Simulation summary

Within DFT (r2SCAN), Sc$_{2}$GaB$_{2}$ in Cmmm, orthorhombic is found to have a perceptual lightness L* of 71, a color coordinate a* of -1, a CIELAB b* of -2 and a C* value in CIELAB color space of 2.
LaNdCl$_{6}$ in P-6, hexagonal was studied in r2SCAN+rVV10 (remark: 4f levels left out), where its convex hull distance ΔE$_{hull}$ equals 2 meV per atom and its crystallographic density D$_{x}$ equals 4.00 g/cm^3.
Within DFT (r2SCAN), barium zinc niobate (Ba$_{3}$ZnNb$_{2}$O$_{9}$) in P-3m1, trigonal is found to have an average on-site IFC (Ba) of 110 N/m, an average on-site IFC (Zn) of 106 N/m, an average on-site IFC (Nb) of 464 N/m and an average on-site IFC (O) of 170 N/m.
Hf$_{4}$NbIr$_{3}$ in I4/mmm, tetragonal was studied in DFT (r2SCAN), where its reflectance at 450 nm equals 56 %, its reflectance at 550 nm equals 59 %, its reflectance at 633 nm equals 56 % and its reflectance at 650 nm equals 56 %.
Within DFT (r2SCAN), the Ag interstitial (Ag$_{i}$) in Al$_{50}$N$_{50}$ glass (site-averaged) (remark: the same calculation in HSE06 failed its lab check in oxides; a learned potential made the glass) is found to have a (+1/+2) charge transition level above the VBM of -0.30 eV, a (0/+1) charge transition level above the VBM of 2.24 eV, a (-1/0) charge transition level above the VBM of 2.20 eV and a (-1/+1) charge transition level above the VBM of 2.22 eV.
UBa₂S₆ in #137 was studied in r2SCAN+rVV10, where its 5p orbital population per Ba atom (occupied states) equals 6.0, its Ba 5p-band center vs. VBM (occupied states) equals -13.32 eV, its 6d orbital population per U atom (occupied states) equals 2.5, its 5f orbital population per U atom (occupied states) equals 2.9, its U 5f-band center vs. VBM (occupied states) equals -1.00 eV and its 3p orbital population per S atom (occupied states) equals 4.6.
Within r2SCAN+rVV10 shifted to the HSE06 gap, ErOCl in R-3m, rhombohedral (remark: 4f levels left out) is found to have a direct absorption edge (α = 1 μm⁻¹) of 6.57 eV, a computed blueshift of the absorption onset from the bandgap of 0.64 eV, a direct absorption edge (α = 10 μm⁻¹) of 7.04 eV, an optical absorption coefficient for vertical transitions at a wavelength of 589 nm of 0.00 per μm and a theoretical maximum power conversion efficiency of a 0.5 μm thick solar cell from direct absorption of 0.0 %.
Within DFT (r2SCAN), NbW$_{4}$Mo$_{3}$ in Pmmm, orthorhombic is found to have a real part of the dielectric function at 633 nm of -1.2 and an ε″(633 nm) of 27.
Cs$_{3}$LiCo$_{2}$Br$_{8}$ in P-3m1, trigonal was studied in r2SCAN+U+rVV10, where its average volume of cesium atoms by Bader partitioning equals 39.4 Å3, its average volume of lithium atoms by Bader partitioning equals 4.0 Å3, its average volume of cobalt atoms by Bader partitioning equals 13.8 Å3 and its average volume of bromine atoms by Bader partitioning equals 41.2 Å3.
Within DFT (r2SCAN), MnFe$_{3}$Ga in P2$_{1}$/m, monoclinic is found to have a modulus of the gallium nuclear quadrupole coupling e²Qq/h of 2.89 MHz and a max. NQR freq. (Ga) of 1.45 MHz.
Cs$_{4}$HTeI in I4mm, tetragonal was studied in r2SCAN+rVV10, where its electric field gradient (EFG) V$_{zz}$ at iodine nuclei equals -1.69 ×10²¹ V/m², its η$_{Q}$(I) equals 0.00, its modulus of the iodine nuclear quadrupole coupling e²Qq/h equals 28.1 MHz and its max. NQR freq. (I) equals 8.43 MHz.
the Cu$_{2}$C$_{3}$N$_{3}$H$_{5}$I$_{2}$ (102) surface in P-1, triclinic (top layer H, then CN, from the bulk band edges) was studied in hybrid DFT (HSE06), where its surface ionization energy equals 5.6 eV.
Within DFT (r2SCAN), ordered Ga$_{0.2}$Al$_{0.8}$ in I4/m, tetragonal is found to have a square root of the Fermi-surface average of v_F² of 14.86 10⁵ m/s, a plasma energy along the a direction of 11.41 eV, a ħω_p,b of 11.41 eV and a c-axis plasma energy ħω_p of 11.51 eV.
SrIrAl$_{9}$ in P6$_{3}$/mmc, hexagonal was studied in DFT (r2SCAN), where its average volume of strontium atoms by Bader partitioning equals 19.6 Å3, its average volume of iridium atoms by Bader partitioning equals 40.4 Å3 and its average volume of aluminum atoms by Bader partitioning equals 16.0 Å3.
Within DFT (r2SCAN), herbertsmithite (Cu$_{3}$Zn(OH)$_{6}$Cl$_{2}$) (300 K) is found to have a phonon frequency below which 50% of the heat is carried for a grain size of 100 nm of 65 cm-1 and a phonon frequency below which 90% of the heat is carried for a grain size of 100 nm of 141 cm-1.
Within DFT (r2SCAN), KNaMgO$_{2}$ in C2/c, monoclinic is found to have a convex hull distance ΔE$_{hull}$ of 8 meV per atom, an energy of cohesion of 3.81 eV/atom and a crystallographic density D$_{x}$ of 2.60 g/cm^3.
lanthanum trifluoride (LaF$_{3}$) in P6$_{3}$/mmc, hexagonal was studied in WC, where its hole eff. mass (directional harmonic avg.) equals 1.276 m0.
Within r2SCAN+rVV10, C$_{12}$H$_{44}$Cl$_{6}$N$_{6}$O$_{4}$ in P-1, triclinic is found to have a V/N of 9 A^3/atom.
Within HSE06 with spin-orbit coupling where it matters, averaged at 300 K, over all directions, ZnAl2O4 spinel in Fd-3m is found to have a ⟨m$_{h}$*⟩ (HSE06) of 1.82 m0.
Within DFT (r2SCAN), Ca$_{2}$CuSn$_{3}$ in Pmm2, orthorhombic is found to have a resistivity–mean free path product along the worst axis of 35.6 ×10⁻¹⁶ Ω m².
Within r2SCAN+rVV10, Rb$_{3}$Dy$_{3}$TeS$_{8}$ in R-3m, rhombohedral is found to have an in-plane (ab) electron effective mass of 0.39 m0 and an electron mass parallel to the c-axis of 1.5 m0.
Pd2Li13 in P-1 was studied in hybrid DFT (HSE06), where its computed energy band gap equals 0.0 eV.
ordered Mg$_{0.4}$Cd$_{0.6}$Se in I-4m2, tetragonal ((001) in-plane biaxial strain of +1%) was studied in DFT (r2SCAN), where its a-axis length equals 4.336 angstrom, its length of lattice vector c equals 29.71 angstrom, its crystallographic density D$_{x}$ equals 4.642 g/cm^3, its average nearest-neighbor distance equals 2.613 angstrom, its minimum distance from Cd to its nearest neighbors equals 2.656 angstrom and its maximum distance from Cd to its first-shell neighbors equals 2.660 angstrom.
Within DFT (r2SCAN), Na3AgCl4 in I4/mmm is found to have a convex hull distance ΔE$_{hull}$ of 1 meV per atom, an energy of cohesion of 3.14 eV/atom and a crystallographic density D$_{x}$ of 3.03 g/cm^3.
BaSb$_{2}$As in C2/m, monoclinic was studied in r2SCAN+rVV10, where its bulk modulus B equals 35 GPa.
Ra$_{3}$ZnGe$_{2}$O$_{8}$ in P-3m1, trigonal was studied in DFT (r2SCAN), where its modulus of the germanium nuclear quadrupole coupling e²Qq/h equals 33.2 MHz and its max. NQR freq. (Ge) equals 5.54 MHz.
BaZrGe$_{2}$O$_{7}$ in C2, monoclinic was studied in DFT (r2SCAN), where its convex hull distance ΔE$_{hull}$ equals 49 meV per atom, its energy of cohesion equals 5.83 eV/atom and its crystallographic density D$_{x}$ equals 5.05 g/cm^3.
Co$_{4}$CuIn$_{3}$ in P4/mmm, tetragonal was studied in DFT (r2SCAN), where its enthalpy of formation equals 0.2 eV/atom.
BaHfN2 in P4/nmm (at 600 K) was studied in DFT (r2SCAN), where its phonon frequency below which 50% of the heat is carried for a grain size of 100 nm equals 95 cm-1 and its phonon frequency below which 90% of the heat is carried for a grain size of 100 nm equals 489 cm-1.
In experiments on FeCo (phase not stated), the saturation magnetisation is 2.45 T (293 K, Permendur, nominal 50% Co 50% Fe). Within DFT (r2SCAN), FeCo in Amm2, orthorhombic is found to have a μ$_{0M}$ of 2.40 T and a spin polarization at the Fermi level of -51 %.
TaAs(001) (I4$_{1}$md) grown on YAg(100) (Pm-3m) was studied in r2SCAN+rVV10, where its ΔΦ (film relative to the substrate) equals 0.91 eV.
YRu2AlC in Cmcm was studied in DFT (r2SCAN), where its first-neighbor distance r(Ru–C) equals 1.85 angstrom, its first-neighbor distance r(Ru–Al) equals 2.51 angstrom and its first-neighbor distance r(Y–C) equals 2.71 angstrom.